Calculated properties

Task: estimate the DFT (r2SCAN) result for MgNiGa2 in Cmcm.
Answer: interband ε2 (3 eV) 20 and interband ε2 (5 eV) 7.3

Q: What does DFT (r2SCAN) give for Ca3Ag2Au in Cmmm?
A: The interband ε2 (0.5 eV) is 19, the interband ε2 (0.75 eV) is 5.1, the interband ε2 (1 eV) is 3.4, the interband ε2 (1.25 eV) is 5.2, the interband ε2 (1.5 eV) is 6.6 and the interband ε2 (2 eV) is 7.5.

Task: estimate the DFT (r2SCAN) result for ordered SrMg0.5Zn1.5Sn2 in P-4m2.
Answer: interband ε2 (3 eV) 20 and interband ε2 (5 eV) 5.0

Q: What does DFT (r2SCAN) give for YPt4GaAl2 in R-3m?
A: The interband ε2 (3 eV) is 7.6 and the interband ε2 (5 eV) is 7.1.

Task: estimate the DFT (r2SCAN) result for SrCa2Ag4 in Immm.
Answer: interband ε2 (0.5 eV) 60, interband ε2 (0.75 eV) 30, interband ε2 (1 eV) 23, interband ε2 (1.25 eV) 27, interband ε2 (1.5 eV) 19 and interband ε2 (2 eV) 9.5

Task: estimate the DFT (r2SCAN) result for Sc6Si2AsSe3 in C2/m.
Answer: interband ε2 (0.5 eV) 1.0, interband ε2 (0.75 eV) 4.6, interband ε2 (1 eV) 9.4, interband ε2 (1.25 eV) 13, interband ε2 (1.5 eV) 14 and interband ε2 (2 eV) 13

Q: What does DFT (r2SCAN) give for Hf2GaSi in P21/m?
A: The interband ε2 (3 eV) is 14 and the interband ε2 (5 eV) is 11.

Task: estimate the DFT (r2SCAN) result for La12Ni6Ag in Im-3.
Answer: interband ε2 (0.5 eV) 99, interband ε2 (0.75 eV) 63, interband ε2 (1 eV) 51, interband ε2 (1.25 eV) 35, interband ε2 (1.5 eV) 29 and interband ε2 (2 eV) 16

Task: estimate the r2SCAN+U result for BaNbV2O8 in P-3m1.
Answer: interband ε2 (3 eV) 0.49 and interband ε2 (5 eV) 5.6

Q: What does DFT (r2SCAN) give for Sr2Ca3Ga5Si5 in P-6m2?
A: The interband ε2 (0.5 eV) is 35, the interband ε2 (0.75 eV) is 18, the interband ε2 (1 eV) is 10, the interband ε2 (1.25 eV) is 9.6, the interband ε2 (1.5 eV) is 7.0 and the interband ε2 (2 eV) is 7.9.

Task: estimate the DFT (r2SCAN) result for La3SnO6 in Cmc2_1.
Answer: interband ε2 (0.5 eV) 1.2, interband ε2 (0.75 eV) 1.3, interband ε2 (1 eV) 1.5, interband ε2 (1.25 eV) 2.2, interband ε2 (1.5 eV) 3.1 and interband ε2 (2 eV) 0.92

Q: What does DFT (r2SCAN) give for MgRh2Sn2 in P4/mbm?
A: The interband ε2 (3 eV) is 10 and the interband ε2 (5 eV) is 13.

Task: estimate the DFT (r2SCAN) result for Hf2Se3 in C2/c.
Answer: interband ε2 (3 eV) 4.7 and interband ε2 (5 eV) 7.6

Task: estimate the DFT (r2SCAN) result for Fe3GaGe2 in P6/mmm.
Answer: interband ε2 (3 eV) 15 and interband ε2 (5 eV) 11

Q: What does r2SCAN+rVV10 give for Rb2TlTeSe in P2_1/m?
A: The interband ε2 (0.5 eV) is 1.1, the interband ε2 (0.75 eV) is 0.41, the interband ε2 (1 eV) is 0.00, the interband ε2 (1.25 eV) is 0.23, the interband ε2 (1.5 eV) is 0.71 and the interband ε2 (2 eV) is 1.5.

Q: What does DFT (r2SCAN) give for La6In2CO in Fm-3m?
A: The interband ε2 (0.5 eV) is 2.3, the interband ε2 (0.75 eV) is 19, the interband ε2 (1 eV) is 19, the interband ε2 (1.25 eV) is 32, the interband ε2 (1.5 eV) is 33 and the interband ε2 (2 eV) is 18.